First-principles data

| formula | symmetry | case | theory | remark | result |
|---|---|---|---|---|---|
| Pd₂Ni₂TiHf₂As₄ | Pm, no. 6 | at a temperature of 300 K | DFT (r2SCAN) | - | third- to second-order force ratio F3/F2 in percent at classical thermal displacements 18; four-phonon share of heat-carrying phonon scattering in per cent 3; percentage contribution of tunneling to thermal conductivity 3 |
| ZnCo₄Sc | F4̄3m, no. 216 | uniaxial strain ∥ [111]: +4.5% | DFT (PBEsol) | - | average DOS within approximately ±0.2 eV of the Fermi level 1.232 states/eV per atom; spin polarization near the Fermi level -63.66 %; largest local magnetic moment (spin contribution) 1.319 μ_B; E_strained − E_unstrained 12.66 meV per atom; uniaxial stress σ (positive in tension) 7.437 GPa |
| hafnium dioxide (HfO₂) | P4₂/nmc, no. 137 | - | DFT (r2SCAN) | - | vibrational free energy at 50 K 66 meV per atom; vibrational free energy at 100 K 64 meV per atom; vibrational free energy at 200 K 54 meV per atom; vibrational free energy at 298 K 36 meV per atom; vibrational free energy at 600 K -55 meV per atom; vibrational free energy at 1000 K -230 meV per atom |
| Na2MoO4 | Fddd | - | DFT (r2SCAN) | - | K/G 2.57; vl 4.21 km/s; transverse elastic wave velocity vt 2.13 km/s; vm 2.39 km/s; θD 289 K; lower limit of lattice thermal conductivity 0.78 W/m-K |
| amorphous Al54Ba25Si16Zr5 oxide | - | - | r2SCAN+rVV10 | a learned potential made the glass | mean Born effective charge (BEC) on aluminum atoms 2.58 e; mean Born effective charge (BEC) on barium atoms 2.63 e; mean Born effective charge (BEC) on oxygen atoms -1.87 e; mean Born effective charge (BEC) on silicon atoms 3.10 e; mean Born effective charge (BEC) on zirconium atoms 4.26 e |
| RuPrSi | P4/nmm, no. 129 | - | DFT (r2SCAN) | - | imaginary part of the interband dielectric function at 0.5 eV 44; imaginary part of the interband dielectric function at 0.75 eV 22; imaginary part of the interband dielectric function at 1 eV 22; imaginary part of the interband dielectric function at 1.25 eV 16; imaginary part of the interband dielectric function at 1.5 eV 14; imaginary part of the interband dielectric function at 2 eV 15 |
| ordered Hg₀.₂₅Zn₀.₇₅Se₀.₇₅Te₀.₂₅ | R3m, no. 160 | - | hybrid DFT (HSE06) | - | E_f -0.7 eV/atom |
| O1-nickel dioxide | P3̄m1, no. 164 | interstitial Cu atom (Cuᵢ), chemical potentials set by the host's decomposition products | r2SCAN+rVV10 with HSE06 band edges | further charges may be stable | formation energy in the +2 charge state with the Fermi level at the valence band maximum -2.26 eV |
| InZn₅Rh₆ | Immm, no. 71 | - | DFT (r2SCAN) | - | atomic volume 14 Å³ per atom |
| MoV₂O₄ | Cc, no. 9 | - | hybrid DFT (HSE06) | - | mean AM spin splitting at the HSE06 level 0.046 eV |
| PtIr₂N₁₀H₃₀Cl₁₀ | C2/m, no. 12 | - | hybrid DFT (HSE06) | - | calculated bandgap energy 1.9 eV |
| ZnInGaO4 | Cmcm | at 300 K | DFT (r2SCAN) | - | κ_lat 19 W/m-K; κL (isotopically pure) 19 W/m-K; lattice thermal conductivity at a grain size of 100 nm 10 W/m-K; lattice thermal diffusivity 6.9 mm²/s; volumetric heat capacity at constant volume 2.70 MJ/(m³ K); Cv-weighted anharmonic phonon linewidth as % of frequency 1.6 |
| ferroelectric orthorhombic HfO₂(210) contacted by rhombohedral Ti₂O₃(011̄2) | - | - | r2SCAN+rVV10 with HSE06 band edges | this method failed a lab check: a barrier's change between two metals on one substrate | electron injection barrier 1.74 eV; hole injection barrier 4.30 eV |
| AlCo₂ScC | Cmcm, no. 63 | - | DFT (r2SCAN) | - | imaginary part of the interband dielectric function at 3 eV 11; imaginary part of the interband dielectric function at 5 eV 8.8 |
| VInMg₂N₄ | Pmn2₁, no. 31 | - | hybrid DFT (HSE06) | - | calculated minimum direct band gap 3.60 eV; calculated SOC-corrected band gap 3.53 eV |
| CuYOTe | P4/nmm, no. 129 | - | hybrid DFT (HSE06) | - | calculated bandgap energy 2.1 eV |
| Na2TlRuCl8 | P2/m | - | r2SCAN+rVV10 shifted to the HSE06 gap | - | calculated E_onset − Eg 0.27 eV; direct-transition absorption onset at α = 10 × 10⁴ cm⁻¹ 2.76 eV; absorption coefficient at 589 nm from direct transitions 0.053 per μm; η_max of an ideal 0.5 μm thick solar cell (direct transitions only) 12.8 % |
| Ga₃CuZr₂ | Fmmm, no. 69 | - | DFT (r2SCAN) | - | E_f -0.6 eV/atom |
| PtPd₅Sr₄P₆ | Immm, no. 71 | - | DFT (r2SCAN) | - | average Bader volume of Sr 17.2 Å3; average Bader volume of Pd 19.7 Å3; average Bader volume of Pt 20.7 Å3; average Bader volume of P 19.5 Å3 |
| Al₆LuY | P6̄m2, no. 187 | - | DFT (r2SCAN) | doubtful | average DOS within approximately ±0.2 eV of the Fermi level 0.302 states/eV per atom |
| Al₃CuIrRu | P2/m, no. 10 | - | SevenNet-0 (machine-learned potential) | - | lowest zone-centre optic mode frequency (negative when imaginary) 69.17 cm^-1 |
| Ag₄OF₂ | C2/m, no. 12 | - | DFT (r2SCAN) | metallic, and in good metals electrons carry most of the heat | K/G 4.34; vl 3.65 km/s; transverse elastic wave velocity vt 1.53 km/s; vm 1.73 km/s; θD 212 K; lower limit of lattice thermal conductivity 0.63 W/m-K |
| C₁₂H₂₄Br₂CaN₆O₇ | C2, no. 5 | - | r2SCAN+rVV10 and r2SCAN | - | elastic stiffness C11 36.0 GPa; elastic stiffness C12 13.8 GPa; elastic stiffness C13 14.0 GPa; elastic stiffness C22 20.4 GPa; elastic stiffness C23 15.5 GPa; elastic stiffness C33 24.0 GPa |
| CdAs2 | Pna21 | at 300 K | r2SCAN+rVV10 | - | third- to second-order force ratio F3/F2 in percent at classical thermal displacements 19; four-phonon share of heat-carrying phonon scattering in per cent 13; percentage contribution of tunneling to thermal conductivity 2 |
| zinc-blende ZnS | F4̄3m, no. 216 | Si substitutional on S (SiS) | hybrid DFT (HSE06) | - | charge-state transition level (1−/2−) referenced to the VBM 2.68 eV; charge-state transition level (1−/2−) under the CBM 0.70 eV |
| Ti/BP(110) Schottky contact | - | - | r2SCAN with HSE06 band edges | this method failed a lab check: a barrier's change between two contacts on one III–V crystal; this method failed a lab check: a barrier's change between two nitrides or other such compounds on Si or Ge | electron injection barrier 0.89 eV; hole injection barrier 1.06 eV |
| NiMn₂Cr | P4/mmm, no. 123 | - | MEAM (force field) | without LO-TO splitting | highest-frequency Γ mode without LO–TO splitting 288 cm^-1 |
| PtSb | P2₁/m, no. 11 | - | DFT (r2SCAN) | - | DOS(EF) 0.43 per eV per atom |
| IrMnO₄ | Cmmm, no. 65 | temperature: 300 | DFT (r2SCAN) | - | four-phonon scattering fraction for heat-carrying modes at 300 K from the Boltzmann transport equation with r2SCAN 3.2 %; phonon mean free path at 50% cumulative lattice thermal conductivity at 300 K (BTE, r2SCAN) 71.4 nm |
| W₈Ta | I4/mmm, no. 139 | isolated Cu impurity | DFT (r2SCAN) | - | solution energy of Cu relative to its pure element 1.88 eV; Cu solution enthalpy at saturation 1.88 eV; lattice volume change per dissolved copper atom -3.1 Å3; heat of solution at saturation minus that from the element 0.00 eV |
| SnNiZnF₆ | P312, no. 149 | - | r2SCAN+U and HSE06 | signs depend on the cell's orientation | piezoelectric modulus d14 -13.3 pC/N; piezoelectric modulus d22 9.3 pC/N |
| Yb2Si2O7 | C2/m | - | DFT (r2SCAN) | - | abs(m_spin) on Yb (SOC) 0.87 μ_B |